Computed values

[r2SCAN meta-GGA] MgZrRuRh [F-43m]: formation energy relative to the convex hull = 50 meV per atom, cohesive energy per atom = 5.38 eV per atom, total density of states (TDOS) at E_F = 0.59 per eV per atom, unrenormalized Sommerfeld coefficient γ_0 = 5.56 mJ/(mol K²), mass density = 8.26 g/cm^3
[r2SCAN meta-GGA] V2WB6 [P6/mmm]: formation energy relative to the convex hull = 91 meV per atom, cohesive energy per atom = 6.60 eV per atom, total density of states (TDOS) at E_F = 0.38 per eV per atom, unrenormalized Sommerfeld coefficient γ_0 = 8.10 mJ/(mol K²), mass density = 7.98 g/cm^3, DFT+SOC formation energy = -0.539 eV per atom
[r2SCAN+rVV10] Zr5Se8 [Cm]: formation energy relative to the convex hull = 78 meV per atom, cohesive energy per atom = 5.48 eV per atom, total density of states (TDOS) at E_F = 0.45 per eV per atom, unrenormalized Sommerfeld coefficient γ_0 = 13.7 mJ/(mol K²), mass density = 5.89 g/cm^3
[r2SCAN+rVV10] KEuZnTe3 [Cmcm]: formation energy relative to the convex hull = 44 meV per atom, cohesive energy per atom = 3.24 eV per atom, total density of states (TDOS) at E_F = 0.54 per eV per atom, unrenormalized Sommerfeld coefficient γ_0 = 7.68 mJ/(mol K²), mass density = 5.28 g/cm^3, DFT+SOC formation energy = -1.158 eV per atom
[r2SCAN meta-GGA] Sr3Pd4As4 [Pmmm]: formation energy relative to the convex hull = 0.0 meV per atom, cohesive energy per atom = 4.01 eV per atom, total density of states (TDOS) at E_F = 0.31 per eV per atom, unrenormalized Sommerfeld coefficient γ_0 = 7.9 mJ/(mol K²), mass density = 6.88 g/cm^3
[r2SCAN meta-GGA] Tm2Al3Si2 [C2/m]: formation energy relative to the convex hull = 0.0 meV per atom, total density of states (TDOS) at E_F = 0.26 per eV per atom, unrenormalized Sommerfeld coefficient γ_0 = 4.34 mJ/(mol K²), mass density = 6.15 g/cm^3
[r2SCAN meta-GGA] MgAg6Ga4 [P-6m2]: formation energy relative to the convex hull = 40 meV per atom, cohesive energy per atom = 2.77 eV per atom, total density of states (TDOS) at E_F = 0.30 per eV per atom, unrenormalized Sommerfeld coefficient γ_0 = 7.7 mJ/(mol K²), mass density = 8.15 g/cm^3
[r2SCAN meta-GGA] V3Mn4Ga [Pmmm]: formation energy relative to the convex hull = 4 meV per atom, cohesive energy per atom = 3.99 eV per atom, total density of states (TDOS) at E_F = 0.41 per eV per atom, unrenormalized Sommerfeld coefficient γ_0 = 7.68 mJ/(mol K²), mass density = 6.76 g/cm^3
[r2SCAN meta-GGA] SrCu3O4 [P4/mmm]: formation energy relative to the convex hull = 38 meV per atom, cohesive energy per atom = 4.42 eV per atom, total density of states (TDOS) at E_F = 0.16 per eV per atom, unrenormalized Sommerfeld coefficient γ_0 = 2.96 mJ/(mol K²), mass density = 5.35 g/cm^3
[r2SCAN meta-GGA] Cu5Au2Zn [I4/mmm]: formation energy relative to the convex hull = 35 meV per atom, cohesive energy per atom = 3.52 eV per atom, total density of states (TDOS) at E_F = 0.28 per eV per atom, unrenormalized Sommerfeld coefficient γ_0 = 5.36 mJ/(mol K²), mass density = 12.2 g/cm^3, DFT+SOC formation energy = -0.055 eV per atom
[r2SCAN meta-GGA] Er2Al [Pnma]: formation energy relative to the convex hull = 0.0 meV per atom, total density of states (TDOS) at E_F = 0.71 per eV per atom, unrenormalized Sommerfeld coefficient γ_0 = 4.98 mJ/(mol K²), mass density = 7.90 g/cm^3; vs lab value: density 8.062 g/cm³ (X-ray density)
[r2SCAN meta-GGA] Y2CoSe [Cmcm]: formation energy relative to the convex hull = 28 meV per atom, cohesive energy per atom = 4.94 eV per atom, total density of states (TDOS) at E_F = 0.39 per eV per atom, unrenormalized Sommerfeld coefficient γ_0 = 3.68 mJ/(mol K²), mass density = 5.75 g/cm^3
[r2SCAN meta-GGA] HfZrZn [I4mm]: formation energy relative to the convex hull = 17 meV per atom, cohesive energy per atom = 4.71 eV per atom, total density of states (TDOS) at E_F = 0.72 per eV per atom, unrenormalized Sommerfeld coefficient γ_0 = 5.10 mJ/(mol K²), mass density = 9.29 g/cm^3, DFT+SOC formation energy = -0.200 eV per atom
[r2SCAN+rVV10] Pt3SnBi5 [P2/m]: formation energy relative to the convex hull = 16 meV per atom, cohesive energy per atom = 4.14 eV per atom, total density of states (TDOS) at E_F = 0.32 per eV per atom, unrenormalized Sommerfeld coefficient γ_0 = 6.75 mJ/(mol K²), mass density = 12.49 g/cm^3, DFT+SOC formation energy = -0.242 eV per atom
[r2SCAN meta-GGA] Ti2PdN [R3m]: formation energy relative to the convex hull = 69 meV per atom, cohesive energy per atom = 5.79 eV per atom, total density of states (TDOS) at E_F = 0.75 per eV per atom, unrenormalized Sommerfeld coefficient γ_0 = 7.04 mJ/(mol K²), mass density = 7.09 g/cm^3
[r2SCAN meta-GGA] LaMg4Ga2 [Cmmm]: formation energy relative to the convex hull = 6 meV per atom, cohesive energy per atom = 2.72 eV per atom, total density of states (TDOS) at E_F = 0.42 per eV per atom, unrenormalized Sommerfeld coefficient γ_0 = 6.86 mJ/(mol K²), mass density = 3.90 g/cm^3